First-principles data

## SnTe<sub>2</sub> (R-3m), free-standing 2D crystal, layer number N = 1
rev-vdW-DF2 results
cleavage energy E<sub>cl</sub>: 0.44 J/m²

## InAlTe<sub>3</sub> (R3m), free-standing 2D crystal, 2 ML
rVV10 results
cleavage energy E<sub>cl</sub>: 0.48 J/m²

## ordered GaSe<sub>0.75</sub>S<sub>0.25</sub> (C2/m), free-standing 2D crystal, 2 ML
rVV10 results
cleavage energy E<sub>cl</sub>: 0.32 J/m²

## Mg<sub>2</sub>Al<sub>2</sub>S<sub>3</sub>Te<sub>2</sub> (P-3m1), free-standing 2D crystal, layer number N = 1
HSE06+D3 results
cleavage energy E<sub>cl</sub>: 0.19 J/m²

## GaTeSiAs (P3m1), free-standing 2D crystal, 2 ML
rev-vdW-DF2 results
cleavage energy E<sub>cl</sub>: 0.28 J/m²

## Nb<sub>2</sub>WS<sub>4</sub>Se<sub>2</sub> (Cm), free-standing 2D crystal, 2 ML
rVV10 results
cleavage energy E<sub>cl</sub>: 0.50 J/m²

## ScBr3 (R-3), sheet, 4 layers
HSE06+D3 results
remark: doubtful: the cell may not be fully relaxed
cleavage energy E<sub>cl</sub>: 0.16 J/m²

## 2H-NbTe<sub>2</sub>, free-standing 2D crystal, 2 ML
rev-vdW-DF2 results
cleavage energy E<sub>cl</sub>: 0.46 J/m²

## Pb<sub>5</sub>SnSe<sub>6</sub> (Amm2), free-standing 2D crystal, layer number N = 1
rev-vdW-DF2 results
cleavage energy E<sub>cl</sub>: 0.45 J/m²

## Ge<sub>2</sub>Te<sub>3</sub> (P-31m), free-standing 2D crystal, layer number N = 1
rVV10 results
cleavage energy E<sub>cl</sub>: 0.45 J/m²

## ordered Sn<sub>0.5</sub>Ge<sub>0.5</sub>SSe (Cm), free-standing 2D crystal, layer number N = 1
SevenNet-0+D3(BJ) (machine-learned potential) results
cleavage energy E<sub>cl</sub>: 0.28 J/m²

## TiSe<sub>2</sub> (R-3m), free-standing 2D crystal, 3 ML
optB88-vdW results
cleavage energy E<sub>cl</sub>: 0.33 J/m²

## MnCoS<sub>2</sub> (P-4m2), free-standing 2D crystal, 2 ML
rev-vdW-DF2 results
cleavage energy E<sub>cl</sub>: 0.40 J/m²

## ZrF<sub>4</sub> (Ccce), free-standing 2D crystal, layer number N = 1
r2SCAN+D3(BJ) results
cleavage energy E<sub>cl</sub>: 0.23 J/m²

## ordered In<sub>0.75</sub>Ga<sub>0.25</sub>Se<sub>0.75</sub>S<sub>0.25</sub> (Pm), free-standing 2D crystal, 2 ML
r2SCAN+D4 results
cleavage energy E<sub>cl</sub>: 0.23 J/m²

## FeCuO (P4/nmm), sheet, 1 layer
rVV10 results
remark: not the ground state
cleavage energy E<sub>cl</sub>: 0.88 J/m²

## ordered HfS<sub>1.75</sub>Se<sub>0.25</sub> (Cm), free-standing 2D crystal, 2 ML
r2SCAN+D3(BJ) results
cleavage energy E<sub>cl</sub>: 0.35 J/m²

## Sn<sub>3</sub>ZnO<sub>4</sub> (Amm2), free-standing 2D crystal, 2 ML
rVV10 results
cleavage energy E<sub>cl</sub>: 0.43 J/m²

## Y<sub>2</sub>CBr<sub>2</sub> (R-3m), free-standing 2D crystal, layer number N = 1
rVV10 results
cleavage energy E<sub>cl</sub>: 0.31 J/m²

## SrBi<sub>2</sub>O<sub>4</sub> (R-3m), free-standing 2D crystal, 2 ML
SevenNet-l3i5+D3(BJ) (machine-learned potential) results
cleavage energy E<sub>cl</sub>: 0.40 J/m²

## TeSe<sub>2</sub> (C2), free-standing 2D crystal, 2 ML
r2SCAN+D3(BJ)+SOC results
cleavage energy E<sub>cl</sub>: 0.38 J/m²

## ZrSn4S10 (C2/m), sheet, 1 layer
rVV10 results
cleavage energy E<sub>cl</sub>: 0.35 J/m²

## triclinic Re₂SSeTe₂ (P1̄), two-dimensional structure, 2 layers thick
rVV10 results
cleavage energy E<sub>cl</sub>: 0.46 J/m²

## Bi2Sb2S3Te3 (P2/m), sheet, 3 layers
r2SCAN+D3(BJ) results
cleavage energy E<sub>cl</sub>: 0.29 J/m²

## ordered Sn<sub>0.5</sub>Ge<sub>0.5</sub>S<sub>0.5</sub>Se<sub>1.5</sub> (Cm), free-standing 2D crystal, layer number N = 1
r2SCAN+D3(BJ) results
cleavage energy E<sub>cl</sub>: 0.32 J/m²

## InGa<sub>2</sub>TeSe<sub>2</sub> (Cm), free-standing 2D crystal, layer number N = 1
r2SCAN+D3(BJ) results
cleavage energy E<sub>cl</sub>: 0.26 J/m²

## ZrTiI4 (Cm), sheet, 1 layer
r2SCAN+D3(BJ) results
cleavage energy E<sub>cl</sub>: 0.27 J/m²

## Bi<sub>3</sub>Sb<sub>3</sub>S<sub>2</sub>Te<sub>7</sub> (P1), free-standing 2D crystal, layer number N = 1
r2SCAN+D3(BJ) results
cleavage energy E<sub>cl</sub>: 0.30 J/m²

## RhTeCl (C2/m), free-standing 2D crystal, layer number N = 1
MACE-MPA-0+D3(BJ) (machine-learned potential) results
cleavage energy E<sub>cl</sub>: 0.50 J/m²

## CoSe (R-3m), free-standing 2D crystal, 2 ML
rVV10 results
cleavage energy E<sub>cl</sub>: 0.46 J/m²

## ordered WS<sub>1.5</sub>Te<sub>0.5</sub> (C2/m), free-standing 2D crystal, 2 ML
PET-OMAD-S+D3(BJ) (machine-learned potential) results
cleavage energy E<sub>cl</sub>: 0.95 J/m²

## Al<sub>2</sub>Se<sub>5</sub> (C2/m), free-standing 2D crystal, 4 ML
PET-OMAD-S+D3(BJ) (machine-learned potential) results
cleavage energy E<sub>cl</sub>: 0.53 J/m²